Computed values

Formula & Symmetry & Case & Functional & Result \\
\hline
In$_2$AlVO$_6$ & #187 & - & r²SCAN & V/N 11.3 Å³ per atom \\
La$_3$CoO$_6$(110) & #36 & O-terminated, with La, O and Co beneath & r²SCAN+U & outward displacement of the outermost O atoms relative to the slab centre -0.30 Å \\
MnSb$_2$F$_{12}$ & #2 & - & r²SCAN+U+rVV10 & K$_0$ 25 GPa \\
RhPt$_6$Cu & #123 & - & r²SCAN & 4d-projected local density of states at the Fermi level per eV per rhodium atom 1.29; 5d-projected local density of states at the Fermi level per eV per platinum atom 0.97; 3d-projected local density of states at the Fermi level per eV per copper atom 0.18 \\
KAc$_3$GeTe$_3$ & #160 & - & HSE & theoretical direct gap E$_g$^dir 0.52 eV; theoretical energy gap including spin-orbit interaction 0.49 eV \\
ThHOCl & #166 & - & HSE06+D3 & V/N 16.1 Å³ per atom \\
Mg2ZnO3 & Cmc21 & - & r²SCAN & E$_{hull}$ 72 meV atom⁻¹; crystal binding energy relative to isolated atoms 4.69 eV/atom; D$_{calc}$ 3.80 g/cm^3 \\
PdAl$_2$ & #225 & biaxially strained by +2.4% in the (001) plane & GGA-PBEsol & lowest zone-centre optic mode frequency (negative when imaginary) 229.2 cm^-1 \\
La2AgPb & Fm-3m & - & r²SCAN & elastic constant C$_{44}$ 20.13 GPa; Poisson's ratio (Voigt–Reuss–Hill average) 0.372; longitudinal acoustic velocity (polycrystalline average) 3.000 km/s; transverse elastic wave velocity in the polycrystal 1.353 km/s; θ$_D$ from the mean sound velocity 145.9 K \\
NiRhBO$_5$ & #2 & - & HSE & theoretical energy band gap 0.00 eV \\
Ta(O$_2$)F$_5$ & #44 & - & r²SCAN+rVV10 shifted to the HSE06 gap & direct absorption onset at α = 1 μm⁻¹ 4.86 eV; theoretical absorption threshold measured from the band-gap energy 0.00 eV; direct absorption onset at α = 10 μm⁻¹ 8.29 eV; direct absorption coefficient at 589 nm 0.00 per μm; ideal solar cell efficiency for a 0.5 μm thick absorber with direct absorption only 0.0 % \\
Mg3Pt12Al & P4/mmm & - & r²SCAN & N(E$_F$) with SOC 0.88 per eV per atom; spin-orbit-corrected cohesive energy E$_{coh}$ 5.02 eV/atom \\